At the r2SCAN level, TaCrP [#129] shows a density of states at the Fermi energy including spin-orbit interaction of 0.39 per eV per atom and an atomisation energy per atom including spin-orbit effects of 5.42 eV atom⁻¹.
At the r2SCAN+rVV10 level, InSbTe₃ [#160] shows a density of states at the Fermi energy including spin-orbit interaction of 0.01 per eV per atom.
At the r2SCAN level, La₂Pt₄InSb₃ [#115] shows a density of states at the Fermi energy including spin-orbit interaction of 0.37 per eV per atom.
According to r2SCAN, La₃Au₃Si₂ [#63] has a density of states at the Fermi energy including spin-orbit interaction of 0.50 per eV per atom.
At the r2SCAN+rVV10 level, AgPb₃Br₆Cl₂ [#12] shows a density of states at the Fermi energy including spin-orbit interaction of 0.42 per eV per atom.
According to r2SCAN, Co₂Pd₂Pt₃ [#12] has a density of states at the Fermi energy including spin-orbit interaction of 0.80 per eV per atom.
At the r2SCAN level, SrYAu₂Ga₄ [#38] shows a density of states at the Fermi energy including spin-orbit interaction of 0.22 per eV per atom.
At the r2SCAN level, NbSnBi [Fddd] shows a density of states at the Fermi energy including spin-orbit interaction of 0.41 per eV per atom.
According to r2SCAN, BaHfZn₄ [#191] has a density of states at the Fermi energy including spin-orbit interaction of 0.56 per eV per atom.
At the r2SCAN level, Au₁₂Ge [#204] shows a density of states at the Fermi energy including spin-orbit interaction of 0.37 per eV per atom.
According to r2SCAN, La₂OsRhAs₂O₂ [#115] has a density of states at the Fermi energy including spin-orbit interaction of 0.17 per eV per atom.
At the r2SCAN+rVV10 level, Ca2LaCBi [P4/mmm] shows a density of states at the Fermi energy including spin-orbit interaction of 0.32 per eV per atom.
At the r2SCAN level, Ta₂CrRu [#123] shows a density of states at the Fermi energy including spin-orbit interaction of 0.33 per eV per atom and an atomisation energy per atom including spin-orbit effects of 6.42 eV atom⁻¹.
According to r2SCAN, Rh₄Sn₃Bi [#6] has a density of states at the Fermi energy including spin-orbit interaction of 0.44 per eV per atom.
At the r2SCAN level, ordered Ta₁.₅Nb₀.₅Fe [#123] shows a density of states at the Fermi energy including spin-orbit interaction of 0.69 per eV per atom and an atomisation energy per atom including spin-orbit effects of 6.35 eV atom⁻¹.
At the r2SCAN level, HfCo₅ [#191] shows a density of states at the Fermi energy including spin-orbit interaction of 1.09 per eV per atom and an atomisation energy per atom including spin-orbit effects of 4.94 eV atom⁻¹.
According to r2SCAN, NiPdPtZn [#119] has a density of states at the Fermi energy including spin-orbit interaction of 0.72 per eV per atom.
At the r2SCAN level, VMnIr2 [Pmm2] shows a density of states at the Fermi energy including spin-orbit interaction of 0.66 per eV per atom and an atomisation energy per atom including spin-orbit effects of 5.63 eV atom⁻¹.
According to r2SCAN+rVV10, La₃Mg₂Sb₆ [#12] has a density of states at the Fermi energy including spin-orbit interaction of 0.13 per eV per atom.
At the r2SCAN+U level, CoRhTeO₆ [#163] shows a density of states at the Fermi energy including spin-orbit interaction of 0.43 per eV per atom.
At the r2SCAN level, Ag₅Au₆Ge [#71] shows a density of states at the Fermi energy including spin-orbit interaction of 0.31 per eV per atom.
According to r2SCAN, Hf₄Co₂Ga₅ [#10] has a density of states at the Fermi energy including spin-orbit interaction of 0.41 per eV per atom.
According to r2SCAN, Mg2In3Sn2 [P-1] has a density of states at the Fermi energy including spin-orbit interaction of 0.42 per eV per atom.
According to r2SCAN, PdPt3Ga [Cmcm] has a density of states at the Fermi energy including spin-orbit interaction of 0.68 per eV per atom.
At the r2SCAN+U+rVV10 level, AgPbMn₂Cl₈ [#2] shows a density of states at the Fermi energy including spin-orbit interaction of 0.32 per eV per atom.
At the r2SCAN+rVV10 level, ZnPt₃O₈ [#166] shows a density of states at the Fermi energy including spin-orbit interaction of 0.28 per eV per atom and an atomisation energy per atom including spin-orbit effects of 4.10 eV atom⁻¹.
At the r2SCAN level, SrIrIn4 [Cmcm] shows a density of states at the Fermi energy including spin-orbit interaction of 0.42 per eV per atom.
According to r2SCAN, double perovskite Sr₂FeReO₆ [#87] has a density of states at the Fermi energy including spin-orbit interaction of 0.27 per eV per atom.
According to r2SCAN, U₂C₂S [#15] has a density of states at the Fermi energy including spin-orbit interaction of 0.67 per eV per atom.
According to r2SCAN, Ti₆RuBi₂ [#189] has a density of states at the Fermi energy including spin-orbit interaction of 0.71 per eV per atom.
According to r2SCAN, Hf4Ni3Al16 [P4/mmm] has a density of states at the Fermi energy including spin-orbit interaction of 0.38 per eV per atom and an atomisation energy per atom including spin-orbit effects of 4.55 eV atom⁻¹.
At the r2SCAN level, Ca₂AlSn₂ [#12] shows a density of states at the Fermi energy including spin-orbit interaction of 0.29 per eV per atom.